DFT results

Crystal & Symmetry & Method & Remark & Total spin moment [μB/formula unit] \\
\hline
wulfenite (lead molybdate) & - & rev-vdW-DF2 & - & 0.00 \\
1T-chromium ditelluride & No. 164 & optB88-vdW & - & 2.44 \\
YTiSbO6 & No. 149 & HSE & - & 0.00 \\
RbFeMo2O8 & P-3 & r2SCAN+U+rVV10 & - & 0.00 \\
CsV2F6 & Imma & r2SCAN+U & - & 5.00 \\
Cu2NiSiO4 & No. 10 & PBEsol+SOC & other calculations of this phase find no net moment & 2.00 \\
NiAu & No. 129 & r²SCAN & other calculations of this phase find no net moment & 0.67 \\
Ti4ZnB6 & No. 187 & r²SCAN & - & 0.00 \\
SrZnAsP & No. 44 & r²SCAN & - & 0.00 \\
BaCe2Ir5 & No. 166 & r²SCAN & the magnetic order is undecided & 0.71 \\
Sb2O2BrF & No. 2 & r2SCAN+rVV10 & - & 0.00 \\
V4CdO8 & No. 12 & PBE+U & another spin order may be lower & 2.00 \\